Computed values

monoclinic CrSiO3 (space group C2/c, No. 15) was studied in r2SCAN+U shifted to the HSE06 gap, where its calculated onset above band gap equals 0.24 eV, its onset of direct absorption at 10 per μm equals 6.81 eV, its direct absorption at 589 nm equals 0.00 per μm and its efficiency of an ideal solar cell 0.5 μm thick by direct absorption equals 3.4 %.

cubic Sr2AlRuO6 (space group Fm-3m, No. 225) was studied in r²SCAN, where its energy of formation equals -2.62 eV per atom.

Within r²SCAN, tetragonal SrPd3Ga4 (space group P4/mmm, No. 123) is found to have a resistivity times mean free path along worst axis of 25.6 ×10⁻¹⁶ Ω m².

tetragonal CaIn (space group I4/mmm, No. 139) was studied in r²SCAN, where its field gradient Vzz (In) equals -1.26 ×10²¹ V/m², its field gradient's asymmetry (In) equals 0.56, its quadrupole coupling size (In) equals 23.6 MHz and its highest NQR line (In) equals 3.83 MHz.

TaCr2 on Si(111) was studied in r²SCAN, where its interface energy equals 0.65 J/m².

Within r²SCAN, orthorhombic MoGeSi (space group Imm2, No. 44) (on the lattice of TiGeSi) is found to have a mean distance to the nearest neighbour of 2.658 Å and a mean distance from the Mo site to its 12 nearest neighbours of 2.774 Å.

The (110) surface of CaAs2O6 (space group C2/c) was studied in r²SCAN, where its surface ionization energy equals 7.38 eV.

tetragonal YTiAsO (space group P4/nmm, No. 129) was studied in r²SCAN, where its permittivity at 633 nm (ε1) equals 7.3 and its permittivity at 633 nm (ε2) equals 3.8.

tetragonal TaPt2Ni (space group I4/mmm, No. 139) was studied in EAM (force field) (remark: doubtful: it relaxed to a cell whose proportions differ from the given one's by over 8%), where its volume equals 14.4 Å³ per atom.

Within r2SCAN+U, α-NiMoO4 (space group C2/m, No. 12) is found to have a mean Bader charge (Ni) of 1.42 e, a mean Bader charge (Mo) of 2.84 e and a mean Bader charge (O) of -1.07 e.

monoclinic La2Y3N4 (space group C2/m, No. 12) was studied in r²SCAN, where its elastic constant (C46) equals -2.5 GPa.

Al2O3 covered by crystalline Zn3Ag, interfacial oxygen 2 nm⁻² was studied in r2SCAN with HSE06 band edges (remark: a learned potential made the glass; doubtful), where its hole barrier equals 4.144 eV.